DFT results

HgCu2SiTe4 (C2) by DFT (PBEsol) → cell volume V 439.4 Å³, number of atoms in the cell 16